optB88-vdW run on Sr2CAs2ClBr (Cm) finished: volume of the conventional unit cell = 417.3 Å³, number of formula units Z = 2
r2SCANh run on triclinic Cd15Mg8PbS24 (P1) finished: volume of the unit cell (48 atoms) = 1185 Å³